Computed values

- Y3InO6 in R-3: r²SCAN B/G ratio 2.48, compressional wave velocity 6.55 km s⁻¹, transverse speed of sound 3.35 km s⁻¹, mean sound speed 3.76 km s⁻¹, Debye temperature θ_D 459 K, κ_min 1.2 W/mK
- Hf4CoAu in P4/mmm: r²SCAN resistivity–mean free path product along the worst axis 78.3 ×10⁻¹⁶ Ω m²
- orthorhombic Ga4Sr3 in Cmcm, No. 63: r²SCAN mean Bader atomic volume of strontium 21.9 Å3, mean Bader atomic volume of gallium 31.6 Å3
- orthorhombic CuDyBaTe3 in Cmcm, No. 63: r²SCAN formation enthalpy -1.48 eV per atom
- Pd8CuSb2 in Immm: r²SCAN ⟨ε_2^inter⟩ (800–2500 nm) 43
- tetragonal ordered Rb1.5K0.5Te in P-4m2, No. 115: r2SCAN+rVV10 formation enthalpy -1.19 eV per atom
- rhombohedral ordered HgS0.4Se0.6 in R3m, No. 160: PET-OMat-S+D3(BJ) (machine-learned potential) (remark: without LO-TO splitting) maximum zone-center phonon frequency (no LO-TO splitting) 263 cm-1
- orthorhombic CoLa3Ge2 in Pnma, No. 62: r²SCAN g(E_F) 0.42 per eV per atom
- orthorhombic Sn8RhLa4 in Pmm2, No. 25: r²SCAN per-atom electron population of the occupied La(5d) states 2.2, occupied La 5d band centre relative to E_F -1.86 eV, per-atom electron population of the occupied La(4f) states 0.1, occupied La 4f band centre relative to E_F -1.24 eV, per-atom electron population of the occupied Rh(4d) states 8.5, occupied Rh 4d band centre relative to E_F -2.41 eV
- In3GaO6 in Ia-3, N on O's site: r2SCAN with HSE06 band edges zero-phonon transition energy for hole capture by the q = -1 defect 2.02 eV, lattice relaxation energy for hole capture by the -1 charge state 0.77 eV, mean phonon energy E_ph for capture of a hole by the -1 charge state 47 meV, Huang–Rhys factor (lower bound) for hole capture in the -1 charge state 16.3, classical energy barrier for hole capture by multiphonon emission at charge -1 0.50 eV, luminescence band maximum for radiative capture of a hole by the defect with charge -1 1.25 eV
- aluminium nitride, V_N–Mg_Al center: HSE association energy for Fermi level at the valence band maximum (positive means attraction) 1.45 eV, association energy for Fermi level in the middle of the gap (positive means attraction) 1.20 eV, association energy for Fermi level at the conduction band minimum (positive means attraction) -0.26 eV, association energy for neutral pair from neutral constituents (positive means attraction) 4.76 eV
- orthorhombic Hg2YKF8 in Pmmm, No. 47: r²SCAN electron DOS mass m_de 0.56 m_0, conduction band effective density of states N_c at 300 K 1.1e+19 cm⁻³, energy separation between the two lowest conduction bands 1.74 eV, hole mass 12 m_0, m_dh* 15 m_0, effective density of states in the valence band at 300 K 1.4e+21 cm⁻³
- orthorhombic Zn2Au9Ca3 in Immm, No. 71: r²SCAN density of states at the Fermi level with spin-orbit coupling 0.34 per eV per atom
- abrupt SiO2/Si(001) interface containing interstitial sodium, 1.69×10¹⁴ cm⁻²: HSE (remark: a lone dopant may differ; an idealized interface; this method failed its lab check) interface segregation energy E_seg with respect to bulk Si -2.09 eV
- K2B12H12 in Fm-3, at 300 K: r²SCAN heat capacity at constant volume (C_v) 1.40 MJ/(m³ K), heat-capacity-weighted mean anharmonic linewidth relative to frequency (%) 2.5
- BaAgAuSiTe4 in C2: r2SCAN+rVV10 (remark: elastically unstable) elastic modulus c46 -7.7 GPa
- trigonal Cu3Hg2Ag in P-3m1, No. 164: DFT-LDA average DOS within approximately ±0.2 eV of the Fermi level 0.290 states/eV per atom
- cubic Nb4AlTe4Se4 in F-43m, No. 216: r2SCAN+rVV10 modulus of rigidity (G) 23.2 GPa, E 61.7 GPa, Poisson coefficient 0.33, crystal density 6.15 g/cm3, modulus of hydrostatic compression 60.6 GPa, universal anisotropy 0.01
- tetragonal AuNiSc2 in P4/mmm, No. 123: r²SCAN per-atom electron population of the occupied Sc(3d) states 1.9, occupied Sc 3d band centre relative to E_F -2.23 eV, per-atom electron population of the occupied Ni(3d) states 8.9, occupied Ni 3d band centre relative to E_F -2.04 eV, per-atom electron population of the occupied Au(5d) states 9.6, occupied Au 5d band centre relative to E_F -5.31 eV
- Cs2TeS2 in Cmc21: r2SCAN+rVV10 E above hull 0.0 meV per atom, cohesive energy 3.09 eV per atom, crystal density 4.27 g/cm3, formation energy E_f calculated with spin–orbit coupling (SOC) -1.041 eV per atom
- chalcopyrite cadmium germanium diphosphide, (110)-oriented surface, P-terminated, with CdGe beneath: r²SCAN Δz of surface P (positive away from the slab center) 0.33 angstrom
- rhombohedral ZrInTe2 in R3m, No. 160: r2SCAN+rVV10 distance between the nearest zirconium and tellurium atoms 2.91 angstrom, distance between the nearest indium and tellurium atoms 3.32 angstrom
- β-trisilicon tetranitride, B_Si–Al_Si center: HSE (remark: the host may rearrange around Al_Si–B_Si(+1); shallow levels aren't counted) highest stable charge state q_max 1 e
- monoclinic GaCr6MgLiC3 in P2/m, No. 10: r²SCAN volume 12.2 Å^3/atom